{"compound": "RhSbO4", "space_group": "I41md", "method": "r²SCAN", "remark": "signs depend on the cell's orientation", "r33^el [pm/V]": 4.46, "r13^el [pm/V]": 3.29, "r51^el [pm/V]": 2.78}
{"compound": "orthorhombic ordered AlAs0.5Sb0.5", "space_group": "Aem2, No. 39", "method": "GGA-PBEsol", "formation energy [eV per atom]": -0.3}
{"compound": "orthorhombic CO32Sc7V7Zr", "space_group": "Fmm2, No. 42", "method": "HSE", "calculated VBM–CBM gap [eV]": 3.8}
{"compound": "SrCaO2", "space_group": "R-3m", "system": "1 + 1 superlattice", "method": "GGA-PBEsol", "low-frequency dielectric constant": 18}
{"compound": "rhombohedral As2Ca3O8", "space_group": "R-3m, No. 166", "system": "electrons as charge carriers", "method": "HSE06+SOC", "Seebeck coefficient S at T = 600 K and doping concentration 1e+18 cm⁻³ [μV K⁻¹]": -474, "Seebeck coefficient S at T = 600 K and doping concentration 1e+19 cm⁻³ [μV K⁻¹]": -279, "Seebeck coefficient S at T = 600 K and doping concentration 1e+20 cm⁻³ [μV K⁻¹]": -111}
{"compound": "orthorhombic Ba3STe2", "space_group": "Immm, No. 71", "method": "r2SCAN+rVV10", "energy above the convex hull [meV/atom]": 40, "cohesive energy of the solid [eV per atom]": 4.65, "ρ [g/cm3]": 4.89, "formation energy per atom including spin-orbit coupling [eV per atom]": -2.181}
{"compound": "amorphous Ge17Ag5Se50S28", "method": "r2SCAN+rVV10", "remark": "a learned potential made the glass", "high-frequency dielectric constant ε_∞": 6.61, "static relative permittivity": 9.19}
{"compound": "tetragonal P2SrTh", "space_group": "I41/amd, No. 141", "method": "r2SCAN+rVV10", "G [GPa]": 47, "Young's modulus [GPa]": 117}